[hybrid DFT (HSE06)] Ga₃O₃(PO₄) [R3m], gallium self-interstitial (Gaᵢ): (1+/3+) charge transition level above the VBM = 3.87 eV, (1+/3+) charge transition level below the CBM = 1.57 eV
[DFT (r2SCAN)] Li₃Ba₂TaN₄ [C2/c]: frequency of the highest polar LO mode = 839 cm^-1
[DFT (r2SCAN)] Nb₃TeS [P2₁/m]: 4d-projected local density of states at the Fermi level per eV per niobium atom = 0.80, 5s-projected local density of states at the Fermi level per eV per tellurium atom = 0.014, 5p-projected local density of states at the Fermi level per eV per tellurium atom = 0.12, 3p-projected local density of states at the Fermi level per eV per sulfur atom = 0.11
[DFT (r2SCAN)] Ca₂Ir₂In₃ [C2/m]: interband contribution to ε2 at 0.5 eV = 49, interband contribution to ε2 at 0.75 eV = 37, interband contribution to ε2 at 1 eV = 30, interband contribution to ε2 at 1.25 eV = 23, interband contribution to ε2 at 1.5 eV = 21, interband contribution to ε2 at 2 eV = 13
[hybrid DFT (HSE06)] HP3-SiS₂, interstitial hydrogen (Hᵢ): (1−/1+) charge transition level above the VBM = 2.61 eV, (1−/1+) charge transition level below the CBM = 1.59 eV
[r2SCAN + spin-orbit coupling] HgCd₄S₅ [R3m], CB electrons: maximum power factor divided by relaxation time at 300 K = 1.4 ×10¹⁰ W/(m K² s), maximum power factor divided by relaxation time at 600 K = 3.7 ×10¹⁰ W/(m K² s), maximum power factor divided by relaxation time at 900 K = 6.4 ×10¹⁰ W/(m K² s)
[mBEEF] La₄Tl₂O [I4/mmm]: average volume per atom = 29.7 Å³ per atom
[DFT (r2SCAN)] EuMg₂Cu₉ [P6₃/mmc]: largest magnetic moment from the spin density integrated over an atomic sphere = 6.69 μ_B
[DFT (r2SCAN)] SrSiF [R3̄m]: rms atomic displacement of strontium per Cartesian direction at 298 K = 0.087 angstrom, rms atomic displacement of silicon per Cartesian direction at 298 K = 0.083 angstrom, rms atomic displacement of fluorine per Cartesian direction at 298 K = 0.103 angstrom
[HSE06 + spin-orbit coupling] Cu₂InGaTe₂Se₂ [C2]: Seebeck coefficient at zero doping and T = 600 K = -456 uV/K, Seebeck coefficient at zero doping and T = 900 K = -309 uV/K
[DFT (r2SCAN)] Ce₂PS [I4₁/amd]: unscreened Drude ħω_p = 3.51 eV, smallest principal Drude plasma energy ħω_p = 3.20 eV, lowest-energy plasmon = 11.61 eV, solar absorptivity of the opaque material = 62 %, luminous transmittance of a 10 nm thick film = 61 %, spectral width of the hyperbolic regime = 0.00 eV
[hybrid DFT (HSE06)] La2Ni4CuSi3 [P-4m2], -1.5% biaxial strain in the (110) plane: calculated band gap Eg = 0.00 eV
[r2SCAN+rVV10] In₃I₂Cl [I4/mmm]: magnitude of e²qQ/h at the Cl site = 0.130 MHz, highest zero-field quadrupole resonance frequency of the Cl nuclei = 0.065 MHz
[DFT (r2SCAN)] B2PSb [R3m], at 4 GPa: lowest Γ-point phonon frequency excluding acoustic modes (imaginary reported as negative) = 154.8 cm^-1, directionally averaged lattice thermal conductivity κL at 300 K = 179.9 W m⁻¹ K⁻¹, phonon thermal conductivity κph in the plane normal to c at 300 K = 197.2 W m⁻¹ K⁻¹, c-axis lattice thermal conductivity at 300 K = 145.4 W m⁻¹ K⁻¹, directionally averaged lattice thermal conductivity at 300 K without isotope scattering = 226.4 W m⁻¹ K⁻¹
[DFT (r2SCAN)] Y₂SnSi₂ [P4/mbm]: DOS at the Fermi level = 0.41 per eV per atom
[optPBE-vdW] Li₃PSe₄ [I4̄2m]: Debye temperature from elastic constants = 212.3 K
[HSEsol+SOC] La₂InCuSi₂ [P6̄m2], in the La₂AgCuSi₂ lattice: calculated band gap Eg = 0.00 eV
[vdW-DF3-opt2] CaPt₂Ga₂(100) [P4/nmm], 8.2-Å-thick slab (remark: doubtful: it includes the strain energy of another functional's geometry): γ_surf = 1.20 J/m^2
[DFT (r2SCAN)] Sr₂LiAgIn₄Pb₂ [Amm2]: average volume per atom = 27.6 Å³ per atom
[HSE06 + spin-orbit coupling] HgCdS₂ [Pna2₁]: Sa (undoped, 900 K) = -536 uV/K, intrinsic Seebeck coefficient along the b axis at 900 K = -542 uV/K, c-axis Seebeck coefficient αc (undoped, T = 900 K) = -567 uV/K
[DFT (r2SCAN)] Ta₄GeB [P4/mcc]: interband contribution to ε2 at 3 eV = 18, interband contribution to ε2 at 5 eV = 11
[DFT (r2SCAN)] SrIn₂ [Imma]: interband contribution to ε2 at 0.5 eV = 29, interband contribution to ε2 at 0.75 eV = 30, interband contribution to ε2 at 1 eV = 29, interband contribution to ε2 at 1.25 eV = 26, interband contribution to ε2 at 1.5 eV = 25, interband contribution to ε2 at 2 eV = 33
[hybrid DFT (HSE06)] ZrSiO₄ [I4₁/amd], nitrogen–fluorine defect pair (NO–FO): (1+/2+) charge transition level above the VBM = 1.14 eV, (1+/2+) charge transition level below the CBM = 5.31 eV, (0/1+) charge transition level above the VBM = 2.08 eV, (0/1+) charge transition level below the CBM = 4.37 eV
[TPSS] HfAuCuIn [F4̄3m]: electronic density of states near the Fermi level (within about 0.2 eV) = 0.334 states/eV per atom, ⟨vF⟩ = 7.150 10⁵ m/s